{"compound": "Bi2Mn2O3Se2", "space_group": "I4/mmm", "method": "DFT (r2SCAN)", "average volume per atom [Å^3/atom]": 17.1}
{"compound": "CuHg2AlS4", "space_group": "I-4", "method": "DFT (r2SCAN)", "elastic tensor component C11 [GPa]": 92.6, "elastic tensor component C12 [GPa]": 62.8, "elastic tensor component C13 [GPa]": 61.0, "elastic tensor component C33 [GPa]": 85.8, "elastic tensor component C44 [GPa]": 33.5, "elastic tensor component C66 [GPa]": 33.9}
{"compound": "BaCu₂O₂(001) covered by LiAlGe(100)", "method": "r2SCAN+rVV10", "work of separation W_sep [J/m²]": 1.88, "smallest cross-interface atomic separation [Å]": 1.77, "interface dipole barrier [eV]": 2.23}
{"compound": "1H-AlCaSi", "system": "Va(Al)⁰, Al-rich", "method": "DFT (r2SCAN)", "formation energy of the unrelaxed defect [eV]": 1.12}
{"compound": "Zr3Ni6Si2", "space_group": "Im-3m", "method": "DFT (r2SCAN)", "on-site magnetic moment m_Ni [Bohr magnetons]": 0.14}
{"compound": "TiRuC", "space_group": "P-62m", "method": "DFT (r2SCAN)", "E_f [eV per atom]": -0.33}
{"compound": "Mg2CdHg4Te7", "space_group": "R3m", "method": "DFT (r2SCAN)", "average volume per atom [Å^3/atom]": 35.0}
{"compound": "Br₃RbTi", "space_group": "P6₃/mmc", "system": "-2.4% biaxial strain in the (11-20) plane, other dimensions held", "method": "DFT (r2SCAN)", "calculated energy band gap [eV]": 0.00}
{"compound": "C₈H₂₀AgBiI₅N", "space_group": "P1̄", "method": "r2SCAN+rVV10 shifted to the HSE06 gap", "refractive index for 589 nm light polarised at an angle of 22° to the b-axis": 2.13, "refractive index at 23° from [001] at a wavelength of 589 nm": 2.15, "index of refraction at 31° to the a-axis for a wavelength of 589 nm": 2.19}
{"compound": "Li3Cu2O4", "space_group": "C2/m", "system": "(101) surface", "method": "DFT (r2SCAN)", "γ_surf [J/m²]": 0.53}
{"compound": "Ir₅Ta", "space_group": "C2/m", "method": "HISS", "average volume per atom [Å^3/atom]": 14.4}
{"compound": "Cu₂O₃Si", "space_group": "Pmmn", "method": "r2SCAN+U, of the electrons alone, at long wavelengths", "n_max − n_min": 0.250, "index of refraction (n)": 2.329}
{"compound": "ScMgZrZn", "space_group": "P4mm", "method": "DFT (r2SCAN)", "Sc 3d PDOS per atom integrated over occupied states": 2.1, "mean energy of the filled scandium 3d states measured from the Fermi level [eV]": -1.33, "Zr 4d PDOS per atom integrated over occupied states": 3.5, "mean energy of the filled zirconium 4d states measured from the Fermi level [eV]": -1.36, "Zn 3d PDOS per atom integrated over occupied states": 9.9, "mean energy of the filled zinc 3d states measured from the Fermi level [eV]": -7.23}
{"compound": "Mg₄S₇Sn₃", "space_group": "Imm2", "method": "hybrid DFT (HSE06)", "average volume per atom [Å^3/atom]": 20.9}
{"compound": "CaHfO₆SrTi", "space_group": "F4̄3m", "method": "DFT (r2SCAN)", "remark": "has imaginary modes", "most negative phonon frequency [cm⁻¹]": -191, "phonon cut-off frequency ν_max [cm⁻¹]": 884}
{"compound": "CGeMn₃", "space_group": "Cmcm", "method": "DFT (r2SCAN)", "intraband plasma frequency [eV]": 2.44, "root mean square (RMS) electron velocity on the Fermi surface [×10⁵ m/s]": 2.72, "ρ_0λ product [×10⁻¹⁶ Ω m²]": 24.4, "ħω_p,min [eV]": 1.51, "ω_p,max [eV]": 2.91, "resistivity scaling figure of merit ρλ for the best axis [×10⁻¹⁶ Ω m²]": 18.5}
{"compound": "Ca₃CuPd₂", "space_group": "Pnma", "method": "DFT (r2SCAN)", "average volume per atom [Å^3/atom]": 23.5}
{"compound": "H₂Hf₂N₃", "space_group": "P6₃/mmc", "method": "r2SCAN+D4", "ρ_calc [g/cm³]": 9.20, "decomposition energy (negative if stable) [meV per atom]": 184, "DOS at the Fermi level [per eV per atom]": 0.15}
{"compound": "GaPd₅Si", "space_group": "P4/mmm", "method": "DFT (r2SCAN)", "Pd–Si nearest-neighbor distance [Å]": 2.43, "Pd–Ga nearest-neighbor distance [Å]": 2.76, "closest Pd–Pd contact distance [Å]": 2.76}
{"compound": "CsMnP", "space_group": "P4/nmm", "method": "r2SCAN+rVV10", "mean Bader atomic volume of cesium [Å3]": 35.9, "mean Bader atomic volume of manganese [Å3]": 13.5, "mean Bader atomic volume of phosphorus [Å3]": 29.5}
{"compound": "Sc4ZrRu5", "space_group": "P4/mmm", "method": "DFT (r2SCAN)", "N_3d(E_F) of Sc in states/(eV·Sc atom)": 0.38, "N_4d(E_F) of Zr in states/(eV·Zr atom)": 0.33, "N_4d(E_F) of Ru in states/(eV·Ru atom)": 0.51}
{"compound": "β-BeO", "method": "r2SCAN shifted to the HSE06 gap", "n_o(589 nm)": 1.67, "refractive index n in the crystallographic c direction at λ = 589 nm": 1.66, "experiment": "BeO (P63mc): refractive index 1.733 (single crystal, at 589 nm, along c, 298 K); BeO (bromellite (β, hexagonal), P63mc): refractive index 1.719 (at 589 nm, in the basal plane)"}
{"compound": "EuRhIn2", "space_group": "Cmcm", "method": "DFT (r2SCAN)", "In-site V_zz [×10²¹ V/m²]": 7.53, "asymmetry parameter of the electric field gradient at In": 0.33, "magnitude of the In quadrupole coupling constant [MHz]": 141, "highest-frequency In NQR line [MHz]": 23.2}
{"compound": "As₄HgIn₄Se", "space_group": "R3m", "system": "Hᵢ", "method": "r2SCAN+rVV10 with HSE06 band edges", "(0/+) thermodynamic transition level above the valence band edge [eV]": 0.30, "(0/+) thermodynamic transition level below the conduction band edge [eV]": 0.00}